At the DFT-r2SCAN level, a substitutional Mg impurity at the Zn site adjacent to an O-site vacancy (MgZn–VO) in zinc oxide (ZnO) shows a metastable (+2/+1) charge transition level above the VBM of 1.09 eV and a metastable (+1/0) charge transition level above the VBM of 0.51 eV. At the DFT-HSE06 level, C on O's site in α-quartz SiO2 (P3221) shows a metastable (+2/+1) charge transition level above the VBM of 2.23 eV, a metastable (+2/+1) charge transition level below the CBM of 5.55 eV, a metastable (+1/0) charge transition level above the VBM of 1.69 eV and a metastable (+1/0) charge transition level below the CBM of 6.10 eV. At the DFT-r2SCAN level, Ca on Hf's site next to interstitial F in monoclinic HfO2 (P21/c) (remark: Ca_Hf–F_i(-1) can rearrange into a lower defect; the host may rearrange around Ca_Hf–F_i(-1); Ca_Hf–F_i can rearrange into a lower defect) shows a metastable (-1/-2) charge transition level above the VBM of 1.34 eV. According to DFT-r2SCAN, a substitutional Na impurity at the Zn site adjacent to a S-site vacancy (NaZn–VS) in cubic zinc sulfide has a metastable (+1/0) charge transition level above the VBM of 1.74 eV and a metastable (0/-1) charge transition level above the VBM of 1.16 eV.